{"formula": "Y₅SbSe₅", "sg": "C2/m", "xc": "r²SCAN+rVV10", "selenium 4p band centre (filled states only, Fermi level at zero) [eV]": -4.30}
{"formula": "NaNdBr4", "sg": "P-1", "xc": "r²SCAN+rVV10", "V/N [A^3/atom]": 30.3}
{"formula": "BaNi₂As₄", "sg": "Fddd", "xc": "r²SCAN", "electric field gradient V_zz at Ba [×10²¹ V/m²]": 4.34, "η of the EFG at Ba": 0.60, "absolute value of eQV_zz/h at the barium nucleus [MHz]": 24.8, "highest pure quadrupole resonance frequency of barium [MHz]": 13.1, "electric field gradient V_zz at Ni [×10²¹ V/m²]": -1.54, "η of the EFG at Ni": 0.58}
{"formula": "LaRu₂Ge₂(001) slab", "sg": "I4/mmm", "case": "outermost layer La, subsurface Ge and, on the other side, outermost layer Ge, subsurface 2 Ru", "xc": "r²SCAN", "surface energy averaged over both terminations [J/m^2]": 1.28, "average of the principal surface stresses (mean of both faces, tension positive) [N/m]": 0.3}
{"formula": "MgCu6Si2", "sg": "P4/mmm", "xc": "r²SCAN", "Cu 3d projected DOS at the Fermi level (states/eV per Cu atom)": 0.10, "Si 3p projected DOS at the Fermi level (states/eV per Si atom)": 0.42}
{"formula": "ReHCl₆", "sg": "P-1", "xc": "HSE", "calculated E_g [eV]": 1.27}
{"formula": "TmI₃", "sg": "C2/m", "xc": "HSE", "remark": "4f levels left out", "calculated E_g [eV]": 3.64}
{"formula": "interface of InAsP (50% P) with InGaAs (87.5% In), pseudomorphic on InP(001)", "xc": "HSE06 with spin–orbit coupling", "conduction band offset E_c(In₀.₈₇₅Ga₀.₁₂₅As) − E_c(InAs₀.₅P₀.₅) [eV]": -0.229, "valence band offset E_v(InAs₀.₅P₀.₅) − E_v(In₀.₈₇₅Ga₀.₁₂₅As) [eV]": -0.236, "calculated band gap E_g of InAs₀.₅P₀.₅ [eV]": 0.834, "calculated band gap E_g of In₀.₈₇₅Ga₀.₁₂₅As [eV]": 0.369}
{"formula": "amorphous Al38Hf37Zr25 oxynitride with 42% N", "xc": "r²SCAN+rVV10", "remark": "a learned potential made the glass", "density ρ [g cm⁻³]": 6.654, "Young modulus [GPa]": 160.695, "average cation coordination number": 5.380, "average bond distance [Å]": 2.057, "formation energy [eV per atom]": -2.646}
{"formula": "I-42d SiO2(110) on R-3m Bi2Se3(0001)", "xc": "r²SCAN+rVV10", "smallest cross-interface atomic separation [Å]": 2.08}
{"formula": "MnFe₇(100) slab", "sg": "I4/mmm", "case": "9.9 Å film", "xc": "vdW-DF2", "net spin moment [μB/atom]": 2.15}
{"formula": "Rb₂TcIBr₅", "sg": "I4mm", "xc": "r²SCAN+rVV10", "electric field gradient V_zz at Rb [×10²¹ V/m²]": -0.58, "η of the EFG at Rb": 0.28, "absolute value of eQV_zz/h at the rubidium nucleus [MHz]": 1.87, "highest pure quadrupole resonance frequency of rubidium [MHz]": 0.949, "electric field gradient V_zz at Tc [×10²¹ V/m²]": 0.69, "η of the EFG at Tc": 0.00}